Q: What does HSE06 give for AlSiCN (space group #156)?
A: The unit cell volume is 41.36 Å³, the number of atoms in the cell is 4 and the volume per atom is 10.34 Å³.

Task: estimate the PBEsol result for Y4Ni4Ga (space group #12).
Answer: cell volume 334.9 Å³ and number of atoms in the cell 18

Task: estimate the r2SCAN result for Sr2CaSi2 (space group #127).
Answer: unit cell volume 299.3 Å³ and number of atoms in the cell 10

Q: What does r2SCAN give for Ta2V3Sn (space group #194)?
A: The volume of the conventional unit cell is 192.1 Å³ and the number of formula units Z is 2.

Q: What does PET-MAD-S 1.6 (machine-learned potential) give for CaZnAsI (space group Pmm2)?
A: The unit-cell volume is 139.1 Å³ and the number of atoms in the cell is 4.

Q: What does HSE06 give for Sb3Se4 (space group #176)?
A: The cell volume is 390.3 Å³ and the number of formula units Z is 2.

Task: estimate the r2SCAN+U result for pyrochlore Lu2Mn2O7.
Answer: unit cell volume 944.2 Å³, number of atoms in the cell 88 and volume per atom 10.73 Å³

Q: What does mBEEF give for YAuS2 (space group P2/m)?
A: The cell volume (8 atoms) is 190.7 Å³.

Task: estimate the r2SCAN+rVV10 result for Cs2RbLaBr6 (space group P21/c).
Answer: unit-cell volume 846.2 Å³, number of formula units Z 2 and volume per atom 42.31 Å³

Task: estimate the r2SCAN+U result for BaNi2SiO6 (space group P21/m).
Answer: cell volume 1038 Å³ and number of atoms in the cell 80

Q: What does rev-vdW-DF2 give for CsB3O5 (space group P212121)?
A: The unit-cell volume (Z = 4) is 485.3 Å³ and the volume per atom is 13.48 Å³.

Task: estimate the PBE+D3(BJ) result for WVSe4 (space group P-6m2).
Answer: unit cell volume (6 atoms) 117.4 Å³